Computed values

Q: What does r2SCAN+U+rVV10 shifted to the HSE06 gap give for Tl3Mn2Cl7 (I4/mmm)?
A: The refractive index at long wavelengths is 1.97, the electronic permittivity is 3.88, the refractive index at 589 nm is 2.02, the birefringence at long wavelengths is 0.022, the birefringence at 589 nm is 0.025 and the Abbe number is 26.

Q: What does r2SCAN+rVV10 shifted to the HSE06 gap give for Bi2GeS4 (R-3m)?
A: The refractive index at long wavelengths is 3.87, the electronic permittivity is 15.0, the refractive index at 589 nm is 5.16, the birefringence at long wavelengths is 0.219, the birefringence at 589 nm is 0.818 and the onset of direct absorption at 1 per μm is 1.67 eV.

Task: estimate the r2SCAN shifted to the HSE06 gap result for MgReF6 (R-3).
Answer: refractive index at long wavelengths 1.51, electronic permittivity 2.29, refractive index at 589 nm 1.52, birefringence at long wavelengths 0.003, birefringence at 589 nm 0.003 and Abbe number 71

Q: What does r2SCAN shifted to the HSE06 gap give for KBaY(BO3)2 (R3m)?
A: The refractive index at long wavelengths is 1.72, the electronic permittivity is 2.97, the refractive index at 589 nm is 1.74, the birefringence at long wavelengths is 0.058, the birefringence at 589 nm is 0.061 and the Abbe number is 58.

Q: What does r2SCAN+U+rVV10 shifted to the HSE06 gap give for MoAs2O7 (P21/c)?
A: The refractive index at long wavelengths is 1.98, the electronic permittivity is 3.93, the refractive index at 589 nm is 2.04, the birefringence at long wavelengths is 0.062, the birefringence at 589 nm is 0.075 and the Abbe number is 25.

Task: estimate the r2SCAN+rVV10 shifted to the HSE06 gap result for Ca(XeF2)4(AsF6)2 (P21).
Answer: refractive index at long wavelengths 1.55, electronic permittivity 2.41, refractive index at 589 nm 1.57, birefringence at long wavelengths 0.068, birefringence at 589 nm 0.073 and Abbe number 43

Task: estimate the r2SCAN+rVV10 shifted to the HSE06 gap result for CsCeZnS3 (Cmcm).
Answer: refractive index at long wavelengths 2.00, electronic permittivity 4.02, refractive index at 589 nm 2.05, birefringence at long wavelengths 0.094, birefringence at 589 nm 0.107 and Abbe number 29

Q: What does r2SCAN+rVV10 shifted to the HSE06 gap give for Tl4YCl7 (C2/m)?
A: The refractive index at long wavelengths is 1.99, the electronic permittivity is 3.95, the refractive index at 589 nm is 2.05, the birefringence at long wavelengths is 0.075, the birefringence at 589 nm is 0.093 and the Abbe number is 21.

Q: What does r2SCAN+rVV10 shifted to the HSE06 gap give for Ba2TiS4 (P21/c)?
A: The refractive index at long wavelengths is 2.31, the electronic permittivity is 5.32, the refractive index at 589 nm is 2.45, the birefringence at long wavelengths is 0.031, the birefringence at 589 nm is 0.033 and the Abbe number is 11.

Q: What does r2SCAN shifted to the HSE06 gap give for GdYAg2Se4 (Cmm2)?
A: The refractive index at long wavelengths is 2.74, the electronic permittivity is 7.50, the refractive index at 589 nm is 3.07, the birefringence at long wavelengths is 0.088, the birefringence at 589 nm is 0.068 and the onset of direct absorption at 1 per μm is 2.34 eV.

Task: estimate the r2SCAN+rVV10 shifted to the HSE06 gap result for In2Se3 (I41md).
Answer: refractive index at long wavelengths 2.36, electronic permittivity 5.57, refractive index at 589 nm 2.56, birefringence at long wavelengths 0.023, birefringence at 589 nm 0.027 and onset of direct absorption at 1 per μm 2.31 eV
In experiments on In2Se3 (phase not stated), the electronic permittivity is 9.53.

Q: What does r2SCAN+rVV10 shifted to the HSE06 gap give for Rb2PdWS4 (Fddd)?
A: The refractive index at long wavelengths is 2.44, the electronic permittivity is 5.97, the refractive index at 589 nm is 2.97, the birefringence at long wavelengths is 0.391, the birefringence at 589 nm is 0.361 and the onset of direct absorption at 1 per μm is 2.00 eV.

Task: estimate the r2SCAN shifted to the HSE06 gap result for YAg2F5 (Pnma).
Answer: refractive index at long wavelengths 1.66, electronic permittivity 2.75, refractive index at 589 nm 1.68, birefringence at long wavelengths 0.006, birefringence at 589 nm 0.007 and Abbe number 54

Task: estimate the r2SCAN+rVV10 shifted to the HSE06 gap result for Cs2PrBiS4 (P2/m).
Answer: refractive index at long wavelengths 2.44, electronic permittivity 5.96, refractive index at 589 nm 2.63, birefringence at long wavelengths 0.157, birefringence at 589 nm 0.226 and Abbe number 9.5

Task: estimate the r2SCAN shifted to the HSE06 gap result for ordered Mg0.5Zn0.5S (R3m).
Answer: refractive index at long wavelengths 2.12, electronic permittivity 4.50, refractive index at 589 nm 2.20, birefringence at long wavelengths 0.014, birefringence at 589 nm 0.019 and Abbe number 21

Task: estimate the r2SCAN+rVV10 shifted to the HSE06 gap result for Cs4PCl (R-3m).
Answer: refractive index at long wavelengths 2.44, electronic permittivity 5.94, refractive index at 589 nm 1.51, birefringence at long wavelengths 0.560, birefringence at 589 nm 0.490 and onset of direct absorption at 1 per μm 0.95 eV

Q: What does r2SCAN+U shifted to the HSE06 gap give for Na4Fe3AlO8 (P1)?
A: The refractive index at long wavelengths is 1.76, the electronic permittivity is 3.08, the refractive index at 589 nm is 1.80, the birefringence at long wavelengths is 0.019, the birefringence at 589 nm is 0.022 and the Abbe number is 24.

Task: estimate the r2SCAN+U shifted to the HSE06 gap result for Lu2NiTiO6 (R-3).
Answer: refractive index at long wavelengths 2.14, electronic permittivity 4.58, refractive index at 589 nm 2.19, birefringence at long wavelengths 0.014, birefringence at 589 nm 0.011 and Abbe number 29

Q: What does r2SCAN shifted to the HSE06 gap give for K4Rh3IrS8 (R-3m)?
A: The refractive index at long wavelengths is 2.82, the electronic permittivity is 7.95, the refractive index at 589 nm is 3.27, the birefringence at long wavelengths is 0.574, the birefringence at 589 nm is 0.777 and the onset of direct absorption at 1 per μm is 2.19 eV.

Task: estimate the r2SCAN+rVV10 shifted to the HSE06 gap result for C16H11NO (P-1).
Answer: refractive index at long wavelengths 2.07, electronic permittivity 4.29, refractive index at 589 nm 2.32, birefringence at long wavelengths 1.274, birefringence at 589 nm 1.746 and onset of direct absorption at 1 per μm 2.94 eV

Task: estimate the r2SCAN+rVV10 shifted to the HSE06 gap result for NaCHN4·H2O (Pmma).
Answer: refractive index at long wavelengths 1.62, electronic permittivity 2.61, refractive index at 589 nm 1.64, birefringence at long wavelengths 0.266, birefringence at 589 nm 0.281 and Abbe number 47

Q: What does r2SCAN shifted to the HSE06 gap + spin-orbit coupling give for Cs2Pb3Br8 (C2/m)?
A: The refractive index at long wavelengths is 1.93, the electronic permittivity is 3.74, the refractive index at 589 nm is 2.03, the birefringence at long wavelengths is 0.022, the birefringence at 589 nm is 0.030 and the Abbe number is 13.

Q: What does r2SCAN+rVV10 shifted to the HSE06 gap give for K2MnZr2Te6 (C2/m)?
A: The refractive index at long wavelengths is 3.18, the electronic permittivity is 10.1, the refractive index at 589 nm is 3.56, the birefringence at long wavelengths is 0.799, the birefringence at 589 nm is 0.352 and the onset of direct absorption at 1 per μm is 1.16 eV.

Q: What does r2SCAN shifted to the HSE06 gap give for KAgSeO4 (P31c)?
A: The refractive index at long wavelengths is 1.68, the electronic permittivity is 2.82, the refractive index at 589 nm is 1.71, the birefringence at long wavelengths is 0.004, the birefringence at 589 nm is 0.005 and the Abbe number is 37.

Q: What does r2SCAN shifted to the HSE06 gap give for LaSc3Se6 (P21/m)?
A: The refractive index at long wavelengths is 2.91, the electronic permittivity is 8.45, the refractive index at 589 nm is 3.37, the birefringence at long wavelengths is 0.037, the birefringence at 589 nm is 0.163 and the onset of direct absorption at 1 per μm is 1.78 eV.

Task: estimate the r2SCAN+rVV10 shifted to the HSE06 gap result for C12H7F4I2NO (P-1).
Answer: refractive index at long wavelengths 1.83, electronic permittivity 3.36, refractive index at 589 nm 1.89, birefringence at long wavelengths 0.342, birefringence at 589 nm 0.394 and Abbe number 18

Task: estimate the r2SCAN shifted to the HSE06 gap result for Sr2Ge3O8 (P21/c).
Answer: refractive index at long wavelengths 1.70, electronic permittivity 2.87, refractive index at 589 nm 1.72, birefringence at long wavelengths 0.064, birefringence at 589 nm 0.066 and Abbe number 49

Task: estimate the r2SCAN shifted to the HSE06 gap result for LaMg2H7 (P41212).
Answer: refractive index at long wavelengths 2.26, electronic permittivity 5.10, refractive index at 589 nm 2.37, birefringence at long wavelengths 0.028, birefringence at 589 nm 0.034 and Abbe number 15

Q: What does r2SCAN shifted to the HSE06 gap give for Pb2RhF7 (P21/c)?
A: The refractive index at long wavelengths is 1.80, the electronic permittivity is 3.25, the refractive index at 589 nm is 1.83, the birefringence at long wavelengths is 0.017, the birefringence at 589 nm is 0.018 and the Abbe number is 37.

Task: estimate the r2SCAN shifted to the HSE06 gap result for olivine-type Ca2GeO4.
Answer: refractive index at long wavelengths 1.71, electronic permittivity 2.92, refractive index at 589 nm 1.73, birefringence at long wavelengths 0.032, birefringence at 589 nm 0.034 and Abbe number 50

Q: What does r2SCAN+rVV10 shifted to the HSE06 gap give for CsH4I3 (C2/m)?
A: The refractive index at long wavelengths is 2.14, the electronic permittivity is 4.58, the refractive index at 589 nm is 2.60, the birefringence at long wavelengths is 1.153, the birefringence at 589 nm is 2.061 and the onset of direct absorption at 1 per μm is 2.59 eV.

Task: estimate the r2SCAN shifted to the HSE06 gap + spin-orbit coupling result for Na2Tl2B10O17 (C2/c).
Answer: refractive index at long wavelengths 1.65, electronic permittivity 2.72, refractive index at 589 nm 1.67, birefringence at long wavelengths 0.061, birefringence at 589 nm 0.062 and Abbe number 44